Computed values

Sc6Pt2In [No. 71] by DFT (r2SCAN) -> free-carrier plasma energy without interband screening 1.40 eV, minimum principal-axis bare plasma energy ħω_p,min 1.31 eV, lowest plasmon energy 12.69 eV, localised surface plasmon Q factor (−ε1/ε2) for 633 nm light 0.20, αs (opaque sample) 45 %, visible light transmission (VLT) through a 10 nm film 31 %
ZnIn14Sn [No. 123] by DFT (r2SCAN) -> free-carrier plasma energy without interband screening 8.93 eV, minimum principal-axis bare plasma energy ħω_p,min 8.28 eV, lowest plasmon energy 11.17 eV, localised surface plasmon Q factor (−ε1/ε2) for 633 nm light 2.5, αs (opaque sample) 10 %, visible light transmission (VLT) through a 10 nm film 14 %